First-principles data

Compound  Space group  Case  Functional  Remark  Result
Cd3Na2Si3O10  #15  -  r2SCAN  -  average atomic basin volume of sodium from Bader analysis 8.6 Å3; average atomic basin volume of cadmium from Bader analysis 15.4 Å3; average atomic basin volume of silicon from Bader analysis 2.8 Å3; average atomic basin volume of oxygen from Bader analysis 15.9 Å3
HfBaN2  #129  missing N atom (v_N), 2c (0.25, 0.25, 0.68)  r2SCAN with HSE06 band edges  further charges may be stable  0–0 transition energy for electron capture starting from charge state +2 1.23 eV; relaxation energy E_rel (electron capture, initial charge +2) 0.36 eV; mean phonon energy ħω for electron capture at q = +2 54 meV; lower-bound estimate of the Huang–Rhys parameter S for electron trapping in charge state +2 6.7; classical ΔE_b for nonradiative electron capture at charge +2 0.53 eV; E_em (radiative e⁻ capture, initial charge +2) 0.87 eV
BiSn2Au  #63  -  r2SCAN+rVV10  -  real part of the dielectric function at 633 nm -17; imaginary permittivity ε″ at 633 nm 28
Au2Nb  #191  Mn-on-Nb substitution (Mn_Nb), sublattice concentration 1/9  r2SCAN  doubtful  total spin magnetic moment of the cell 4.391 μ_B
ZnSe (110) (F-43m) deposited on WSe2 (0001) (P63/mmc)  -  -  r2SCAN+rVV10  -  ideal work of separation (W_sep) 0.241 J/m^2; d_min (film–substrate) 3.52 Å; interface dipole Δ 0.0690 eV
CrUO4  Pbcn  -  r2SCAN+U  -  shear modulus G 74 GPa; modulus of elasticity in tension 196 GPa
monolayer ZrS2 on Pt(111)  -  -  r2SCAN+rVV10  -  work per unit area to rigidly separate the interface 1.31 J/m^2; interfacial spacing 2.17 Å; WF of the contact 5.84 eV; vacuum level (VL) shift due to the added sheet -0.311 eV
Rb9Cs8O4(01-12) slab  #147  -  r2SCAN+rVV10  -  surface energy 0.1 J/m^2